First-principles data

r2SCAN run on MnAlCr2Se6 [R3, rhombohedral], temperature: 600 K (remark: metallic, and in good metals electrons carry most of the heat; the lattice part leaves out scattering by electrons, so may be too high) finished: a-axis κph within one 100 nm crystallite = 1.7 W/m·K, lattice contribution to the thermal conductivity along b within one grain of size 100 nm = 1.7 W/m·K, intragranular κ_lat along the c axis (grain size 100 nm) = 2.1 W/m·K
r2SCAN run on β-MoB2 [R-3m, rhombohedral] finished: density ρ = 7.14 g cm⁻³, ΔE vs. competing phases = -51 meV/atom, cohesive energy = 6.45 eV per atom, electronic DOS g(EF) = 0.30 per eV per atom [measured: density = 7.12 g/cm³ (rhomb); MoB2 (phase not stated): cohesive energy = 446.1 kcal/mol (derived from formation enthalpy at 298 K)]
G0W0+BSE run on C14H14N4O4 [P-1], at 2 GPa finished: binding energy Eb of the lowest-energy direct exciton = 2.314 eV, optical gap (lowest bright exciton) = 3.075 eV
MS0 run on CaYPt2 [P4/mmm], -1.5% uniaxial strain along [001] finished: volume per atom = 21.0 A^3/atom
r2SCAN run on CaCeGeO5 [C2/c] finished: energy offset of the second conduction band from the first = 0.00 eV, effective mass of holes = 2.5 m_e, hole DOS mass mdh = 4.7 m_e, effective density of states at the valence band edge at 300 K = 2.5e+20 per cm³, E(VB) − E(VB−1) = 0.13 eV
r2SCAN with HSE06 band edges run on Zn2GaO2N [Cmc21], Ga vacancy, in equilibrium with the phases into which the crystal would decompose finished: energy of defect formation with the Fermi level at the gap centre = 5.80 eV
r2SCAN0 run on MgCd2Be2Te5 [I-4m2, tetragonal] finished: theoretical direct band gap = 3.403 eV
r2SCAN+rVV10 shifted to the HSE06 gap run on C11H16N2O3 [P-1, triclinic] finished: photon energy at which the direct absorption coefficient reaches 1 μm⁻¹ = 4.22 eV, theoretical absorption threshold measured from the band-gap energy = 0.06 eV, photon energy at which the direct absorption coefficient reaches 10 μm⁻¹ = 4.23 eV, direct contribution to the absorption coefficient at 589 nm = 0.00 per μm, maximum theoretical PV efficiency for a 0.5-micrometer-thick absorber (direct absorption only) = 0.0 %